r2SCAN+SOC gives holes in In2GeTe4 (I-4) (remark: The undoped crystal's own electrons and holes change the coefficient by 10 μV/K or more up to 10¹⁸ per cm³ at 600 K and up to 10¹⁹ at 900 K, and the second set's often at heavier doping and lower temperature too. Those values, of which some even have their sign reversed, hang on the gap, and on giving electrons and holes the same relaxation time. r2SCAN usually makes a gap too narrow. HSE06 gives these bands a gap of 0.99 eV) a (S²σ/τ)_max at T = 300 K of 19 ×10¹⁰ W/(m K² s), a (S²σ/τ)_max at T = 600 K of 36 ×10¹⁰ W/(m K² s) and a (S²σ/τ)_max at T = 900 K of 45 ×10¹⁰ W/(m K² s).